DFT results

Calculations on ordered Sn0.125Ge0.125Si0.75O2 (space group C2/m) with mBJ yield a directional harmonic mean hole mass ⟨1/mh*⟩⁻¹ of 1.504 m0.

Calculations on HfO2 (space group P42/nmc) (+4.5% biaxial strain in the (001) plane, other dimensions held) with PBEsol (remark: doubtful) yield a directional harmonic mean hole mass ⟨1/mh*⟩⁻¹ of 1.317 m0 and a strain energy per atom of 78.30 meV atom⁻¹.

Calculations on wurtzite boron phosphide with r2SCAN yield a directional harmonic mean hole mass ⟨1/mh*⟩⁻¹ of 0.343 m0.

Calculations on Sn2SbNbO6 (space group Amm2) with r²SCAN+rVV10 yield a directional harmonic mean hole mass ⟨1/mh*⟩⁻¹ of 0.559 m0.

With PBEsol, we obtain for BaBe2N2 (space group I4/mcm) (remark: doubtful) a directional harmonic mean hole mass ⟨1/mh*⟩⁻¹ of 1.977 m0.

Calculations on hexagonal lithium phosphide (space group P6_3/mmc) with PBE yield a directional harmonic mean hole mass ⟨1/mh*⟩⁻¹ of 0.648 m0.

With PBEsol, we obtain for wurtzite ZnO (space group P63mc) (+1.6% biaxial strain in the (0001) plane) a directional harmonic mean hole mass ⟨1/mh*⟩⁻¹ of 0.384 m0, a strain energy per atom of 3.890 meV atom⁻¹ and an avg. in-plane stress (+ = tension) of 3.393 GPa. As measured, unstrained ZnO (wurtzite, P63mc) has a hole mass of 0.59 m_e (single value).

With GLLB-SC, we obtain for CdHgTe3Zn (space group Imm2) a directional harmonic mean hole mass ⟨1/mh*⟩⁻¹ of 0.109 m0.